Calculated properties

PBEsol predicts that TiCr2Mn in F-43m has a wavenumber of the lowest-lying optical phonon at the Brillouin zone centre (negative if imaginary) of 267.7 cm^-1. PBEsol predicts that wurtzite CdSe (+1.5% uniaxial strain along [11-20]) has a wavenumber of the lowest-lying optical phonon at the Brillouin zone centre (negative if imaginary) of 32.99 cm^-1. PBEsol predicts that chalcopyrite CuAlSe2 in I-42d has a wavenumber of the lowest-lying optical phonon at the Brillouin zone centre (negative if imaginary) of 61.20 cm^-1. vdW-DF2 gives CaY2S3O in Cm a wavenumber of the lowest-lying optical phonon at the Brillouin zone centre (negative if imaginary) of 85.25 cm^-1. PET-OMAD-S (machine-learned potential) predicts that Mo3GaC2 in P63/mmc has a wavenumber of the lowest-lying optical phonon at the Brillouin zone centre (negative if imaginary) of 56.49 cm^-1. PBEsol predicts that Pb2MgSnS4 in P2/m has a wavenumber of the lowest-lying optical phonon at the Brillouin zone centre (negative if imaginary) of 43.31 cm^-1. r2SCAN predicts that KNa2PO3S in Cm (-0.5% biaxial strain in the (001) plane) has a wavenumber of the lowest-lying optical phonon at the Brillouin zone centre (negative if imaginary) of 88.88 cm^-1, an average ε_∞ of 2.650 and a directionally averaged long-wavelength refractive index of 1.628. r2SCAN predicts that Sr2AsI in R-3m has a wavenumber of the lowest-lying optical phonon at the Brillouin zone centre (negative if imaginary) of 57.07 cm^-1. SevenNet-l3i5 (machine-learned potential) predicts that SbTlF6 in R-3 has a wavenumber of the lowest-lying optical phonon at the Brillouin zone centre (negative if imaginary) of 39.51 cm^-1. LDA gives CaAg2In in Fm-3m (at 3 GPa) a wavenumber of the lowest-lying optical phonon at the Brillouin zone centre (negative if imaginary) of 89.92 cm^-1. HSE06 gives Nb2V3Fe in R-3m a wavenumber of the lowest-lying optical phonon at the Brillouin zone centre (negative if imaginary) of 129.8 cm^-1. HSE06 predicts that SrCaZr2O6 in Imm2 has a wavenumber of the lowest-lying optical phonon at the Brillouin zone centre (negative if imaginary) of 32.21 cm^-1.